DFT results

Within r2SCAN+rVV10, rhombohedral In1 Te3 V1 in R-3m is found to have a formation energy of -0.46 eV per atom.

monoclinic Cu1 O12 Pu3 Tl2 in C2/m was studied in DFT (r2SCAN), where its formation energy equals -1.98 eV per atom.